First-principles data

We ran PET-OMat, by thermodynamic integration on Bi3TiNd in Pbcm, no. 57 and found that its melting point by a universal potential is 931 K, its heat of fusion by a universal potential is 59.5 kJ/mol and its change of volume on melting by a universal potential is 4.5 %.
When Hf2TaC2N in P-3m1 is calculated with PET-MAD, by thermodynamic integration, the melting point by a universal potential is 3432 K, the heat of fusion by a universal potential is 464.4 kJ/mol and the change of volume on melting by a universal potential is 17.2 %.